Computed values

formula  symmetry  case  theory  remark  S at carrier concentration 1e+18 cm⁻³ and T = 900 K [μV K⁻¹]  S at carrier concentration 1e+19 cm⁻³ and T = 900 K [μV K⁻¹]  S at carrier concentration 1e+20 cm⁻³ and T = 900 K [μV K⁻¹]  S at carrier concentration 1e+21 cm⁻³ and T = 900 K [μV K⁻¹]
Cu2HgGeTe3S  Cm  holes  r²SCAN + spin-orbit coupling  The undoped crystal's own electrons and holes change the coefficient by 10 μV/K or more up to 10²⁰ per cm³ at 300 K, up to 10²⁰ at 600 K and up to 10²⁰ at 900 K, and the second set's often at heavier doping and lower temperature too. Those values, of which some even have their sign reversed, hang on the overlap, and on giving electrons and holes the same relaxation time. r2SCAN can close a real gap. HSE06 gives these bands a gap of 0.27 eV  -21  -11  72  116
CaNb$_2$O$_4$  Pbcm  negative charge carriers (e⁻)  r²SCAN + spin-orbit coupling  -  -754  -557  -359  -169